DFT results

Formula, Space group, Theory, Result
half-Heusler TmNiBi, -, r²SCAN, rms displacement along one axis at 298 K (Tm) 0.074 Å; rms displacement along one axis at 298 K (Ni) 0.082 Å; rms displacement along one axis at 298 K (Bi) 0.071 Å
K2CdPb, Cmcm, r²SCAN, rms displacement along one axis at 298 K (K) 0.199 Å; rms displacement along one axis at 298 K (Cd) 0.177 Å; rms displacement along one axis at 298 K (Pb) 0.163 Å
MgCrSe2, P4/mmm, r²SCAN, rms displacement along one axis at 298 K (Mg) 0.103 Å; rms displacement along one axis at 298 K (Cr) 0.098 Å; rms displacement along one axis at 298 K (Se) 0.093 Å
NaScS2, R-3m, r²SCAN, rms displacement along one axis at 298 K (Na) 0.121 Å; rms displacement along one axis at 298 K (Sc) 0.085 Å; rms displacement along one axis at 298 K (S) 0.085 Å